When B1 lead(II) selenide is calculated with r²SCAN+rVV10, the spontaneous polarisation is 0.0 μC cm⁻².

When ordered Ba0.5Sr0.5TiO3 (I4mm) is calculated with r2SCAN, the spontaneous polarisation is 32.4 μC cm⁻², the switching energy barrier ΔE (upper limit) is 2.1 meV atom⁻¹, the upper bound on the polar well depth is 2.1 meV atom⁻¹, the upper limit on the intrinsic ferroelectric switching field E_sw is 1.3 MV/cm and the energy difference ΔE (non-polar reference minus polar structure) is 2.1 meV atom⁻¹.

When MnO3Zr (R3c) is calculated with r²SCAN+U, the spontaneous polarisation is 68.6 μC cm⁻², the switching energy barrier ΔE (upper limit) is 43.6 meV atom⁻¹, the upper bound on the polar well depth is 43.6 meV atom⁻¹, the upper limit on the intrinsic ferroelectric switching field E_sw is 13.0 MV/cm and the energy difference ΔE (non-polar reference minus polar structure) is 43.6 meV atom⁻¹.

When Rb2BeF4 (Pnma) is calculated with r2SCAN, the spontaneous polarisation is 0.0 μC cm⁻².